RbLaTiO4 (P4/nmm) was studied in r2SCAN, where its theoretical density equals 5.38 g/cm^3, its energy above the convex hull of competing phases equals -8 meV atom⁻¹ and its E_coh per atom equals 6.19 eV atom⁻¹.
In experiments on Rb2MnCl4 (I4/mmm), the density is 2.97 g/cm³ (K2NiF4 type, immersion). Within r²SCAN+rVV10, tetragonal rubidium tetrachloromanganate(II) (Rb2MnCl4) (I4/mmm) is found to have a theoretical density of 3.04 g/cm^3, an energy above the convex hull of competing phases of -2 meV atom⁻¹ and an E_coh per atom of 3.56 eV atom⁻¹.
KTaF6 (P2/c) was studied in r²SCAN+rVV10, where its theoretical density equals 4.59 g/cm^3 and its E_coh per atom equals 5.35 eV atom⁻¹.
Within r2SCAN, hexagonal IrTc3Hf2 (P63/mmc) is found to have a theoretical density of 14.04 g/cm^3, an energy above the convex hull of competing phases of 66 meV atom⁻¹, an E_coh per atom of 7.00 eV atom⁻¹ and an electronic DOS g(EF) of 0.95 per eV per atom.
Within r2SCAN, monoclinic Sc2Gd4O9 (C2/m) is found to have a theoretical density of 7.14 g/cm^3, an energy above the convex hull of competing phases of 34 meV atom⁻¹ and an E_coh per atom of 7.06 eV atom⁻¹.
As measured, AlLiSi4O10 (P2/c) has a density of 2.4 g/cm³ (petalite). AlLiSi4O10 petalite was studied in r2SCAN, where its theoretical density equals 2.38 g/cm^3, its energy above the convex hull of competing phases equals 4 meV atom⁻¹ and its E_coh per atom equals 6.29 eV atom⁻¹.
Within r2SCAN, tetragonal PtRhRu (I4mm) is found to have a theoretical density of 15.60 g/cm^3, an E_coh per atom of 5.84 eV atom⁻¹ and an electronic DOS g(EF) of 0.86 per eV per atom.
Within r2SCAN, triclinic AlMg2Si2N5 (P1) is found to have a theoretical density of 3.18 g/cm^3, an energy above the convex hull of competing phases of 33 meV atom⁻¹ and an E_coh per atom of 5.42 eV atom⁻¹.
hexagonal PtMgLa (P-62m) was studied in r2SCAN, where its theoretical density equals 8.43 g/cm^3, its energy above the convex hull of competing phases equals -33 meV atom⁻¹, its E_coh per atom equals 4.73 eV atom⁻¹ and its electronic DOS g(EF) equals 0.79 per eV per atom.
rhombohedral RuCrCa2O6 (R-3) was studied in r2SCAN, where its theoretical density equals 4.96 g/cm^3, its energy above the convex hull of competing phases equals 18 meV atom⁻¹ and its E_coh per atom equals 5.52 eV atom⁻¹.
Measurements on RhTi (phase not stated) find a density of 8.31 g/cm³. B2 RhTi (Pm-3m) was studied in r2SCAN, where its theoretical density equals 8.48 g/cm^3, its E_coh per atom equals 5.83 eV atom⁻¹ and its electronic DOS g(EF) equals 1.375 per eV per atom.
Within r2SCAN, triclinic Hf3H2F10 (P-1) is found to have a theoretical density of 6.84 g/cm^3, an energy above the convex hull of competing phases of 56 meV atom⁻¹ and an E_coh per atom of 5.56 eV atom⁻¹.
Within r²SCAN+rVV10, hexagonal ScRbO2 (P63/mmc) is found to have a theoretical density of 4.67 g/cm^3 and an E_coh per atom of 5.69 eV atom⁻¹.
SiBPO6 (P212121) was studied in r2SCAN, where its theoretical density equals 2.72 g/cm^3, its energy above the convex hull of competing phases equals 37 meV atom⁻¹ and its E_coh per atom equals 6.10 eV atom⁻¹.
Within r2SCAN, tetragonal InPt2U2 (P4/mbm) (nonmagnetic calculation) is found to have a theoretical density of 15.16 g/cm^3, an E_coh per atom of 5.43 eV atom⁻¹ and an electronic DOS g(EF) of 3.244 per eV per atom.
tetragonal FeCsO2 (P41212) was studied in r²SCAN+U, where its theoretical density equals 4.88 g/cm^3.